DFT results

crystal & symmetry & functional & result \\
\hline
rock-salt LiCl & Fm-3m & DFT-PBEsol & unit cell volume 129.8 Å³; number of atoms in the cell 8; volume per atom 16.22 Å³ \\
InAlTe3 & P63/mmc, No. 194 & PET-OMAD-S (machine-learned potential) & volume of the conventional unit cell (Z = 2) 308.2 Å³; volume per atom 30.82 Å³ \\
SrLuAl4Ge4 & P2/m, No. 10 & PET-MAD-S 1.6 (machine-learned potential) & volume of the unit cell 214.6 Å³; number of atoms in the cell 10; volume per atom 21.46 Å³ \\
Ag5Ga & P-62m, No. 189 & r2SCAN+rVV10 & volume of the conventional unit cell (6 atoms) 100.1 Å³ \\
SmScGe & I4/mmm, No. 139 & DFT-r2SCAN & unit cell volume (12 atoms) 289.4 Å³ \\
Sn3Te4 & R-3m, No. 166 & r2SCAN+rVV10 & cell volume V (hexagonal axes, 21 atoms) 670.3 Å³ \\
LaCoPdSb2 & P4/nmm, No. 129 & DFT-PBEsol & volume of the conventional unit cell (Z = 2) 203.9 Å³ \\
GaV4Te8 & F-43m, No. 216 & r2SCAN+rVV10 & volume of the conventional unit cell 1360 Å³; number of atoms in the cell 52; volume per atom 26.16 Å³ \\
RuMo3CN & Imm2, No. 44 & SevenNet-0 (machine-learned potential) & conventional cell volume 146.8 Å³; number of atoms in the cell 12; volume per atom 12.23 Å³ \\
Ta2SnSe4 & Imm2, No. 44 & SevenNet-0 (machine-learned potential) & cell volume V (Z = 2) 341.7 Å³ \\
RbCaInP2 & P-4m2 & MACE-MPA-0 (machine-learned potential) & unit cell volume (Z = 1) 171.7 Å³ \\
Rb2MgSnO4 & P2/m, No. 10 & DFT-r2SCAN & unit cell volume 115.5 Å³; number of atoms in the cell 8 \\